crystal & symmetry & theory & result \\
\hline
cubic WGaI$_6$ (tungsten gallium iodide) & F-43m, cubic & DFT-HSE06 & cell volume V (32 atoms) 1372 Å³ \\
monoclinic Sc-W compound ScW$_5$ & P2/m, monoclinic & DFT-r2SCAN & cell volume V 98.35 Å³; number of formula units Z 1 \\
tetragonal CaTa$_2$O$_6$ (calcium tantalum oxide) & P4$_2$/mnm, tetragonal & DFT-r2SCAN & cell volume V 226.3 Å³; number of atoms in the cell 18; volume per atom 12.57 Å³ \\
orthorhombic Ti-Nb-Ni-Pt compound TiNb$_5$NiPt & Pmm2, orthorhombic & MACE-MPA-0 (machine-learned potential) & cell volume V 134.1 Å³; number of formula units Z 1 \\
tetragonal ordered Mg$_{0.5}$Cd$_{0.5}$S & I4$_1$/amd, tetragonal & PET-OMAD-S (machine-learned potential) & cell volume V (16 atoms) 298.4 Å³ \\
RbMgAgTe2 & Cmme & DFT (LDA) & cell volume V 628.7 Å³; number of atoms in the cell 20 \\
GaSc2BN4 & Pm & DFT-PBEsol & cell volume V (8 atoms) 82.42 Å³ \\
rhombohedral HgPbO$_3$ (mercury lead oxide) & R32, rhombohedral & SevenNet-l3i5 (machine-learned potential) & cell volume V (hexagonal axes) 458.5 Å³; number of atoms in the cell 30 \\
GeSi3 & Pmc21 & GFN1-xTB (tight binding) & cell volume V 180.7 Å³; number of formula units Z 2 \\
triclinic Sr$_{22}$Nb$_{10}$O$_{47}$ (strontium niobium oxide) & P1, triclinic & DFT-r2SCAN & cell volume V (79 atoms) 1179 Å³ \\
Ag2InGaSe4 & I-4 & PBE0 & cell volume V 426.0 Å³; number of formula units Z 2 \\
monoclinic Hf-Ta-Rh compound HfTa$_3$Rh$_4$ & Cm, monoclinic & DFT-PBEsol & cell volume V (16 atoms) 254.5 Å³ \\